Simulation summary

r2SCAN+rVV10 predicts that w-boron nitride (space group P63mc) has a unit cell volume of 23.60 Å³ and a number of formula units Z of 2.

MACE-MPA-0+D3(BJ) (machine-learned potential) predicts that AlBN2 (space group P-6m2) has a unit cell volume of 45.13 Å³ and a number of atoms in the cell of 4.

optPBE-vdW predicts that NbSn2PtSe8 (space group P2/m) has a unit cell volume (Z = 1) of 313.5 Å³ and a volume per atom of 26.13 Å³.

r2SCAN+U gives Na12Co4SiO4(CO3)4(PO4)3 (space group P1) a unit cell volume (52 atoms) of 600.1 Å³ and a volume per atom of 11.54 Å³.